DFT results

r²SCAN gives Tm2ZnS4 (space group Pnma) (at 300 K) a frequency ω at which the normalized cumulative κL reaches 50% of 32 1/cm and a frequency ω at which the normalized cumulative κL reaches 90% of 70 1/cm.

DD-RSH-CAM predicts that a missing Se atom in RuSe2 (space group Pa-3) has a (2+/+) charge transition level above the VBM of 0.37 eV, a (2+/+) charge transition level below the CBM of 0.82 eV, a (+/0) charge transition level above the VBM of 0.60 eV and a (+/0) charge transition level below the CBM of 0.60 eV.

r²SCAN gives Ti3AlN (space group Pm-3m) an unscreened Drude ħω_p of 2.14 eV, an energy of the lowest plasmon mode of 14.42 eV, a solar energy absorption of an opaque layer of 48 %, a fraction of daylight transmitted by a 10-nm-thick film of 17 % and an avg. Im ε_inter for λ from 800 to 2500 nm of 27.

PBEsol+DMFT gives a substitutional Cd impurity at the Cu site in CrCuO2 (space group Cmcm) (1 in 8) a largest paramagnetic-state d-shell local moment at long times of 2.870 μB and a max. d-shell μ_inst of 3.026 μB.